compound & symmetry & theory & density [g/cm³] & cohesive energy [eV/atom] \\
\hline
CsBiTe2 & P6_3/mmc & r2SCAN+rVV10 & 6.15 & 2.83 \\